Q: What does r²SCAN with spin–orbit coupling give for holes in orthorhombic ordered W0.5Mo0.5S2 (Amm2) (remark: The undoped crystal's own electrons and holes change the coefficient by 10 μV/K or more up to 10¹⁸ per cm³ at 900 K, and the second set's often at heavier doping and lower temperature too. Those values hang on the gap, and on giving electrons and holes the same relaxation time. r2SCAN usually makes a gap too narrow. HSE06 gives these bands a gap of 1.49 eV)?
A: The maximum PF/τ at 300 K is 3.7 ×10¹⁰ W/(m K² s), the maximum PF/τ at 600 K is 10 ×10¹⁰ W/(m K² s) and the maximum PF/τ at 900 K is 23 ×10¹⁰ W/(m K² s).

Task: estimate the r²SCAN with spin–orbit coupling result for holes in tetragonal Hg2Ag2BaO4 (P4/nbm).
Answer: maximum PF/τ at 300 K 5.8 ×10¹⁰ W/(m K² s), maximum PF/τ at 600 K 16 ×10¹⁰ W/(m K² s) and maximum PF/τ at 900 K 26 ×10¹⁰ W/(m K² s)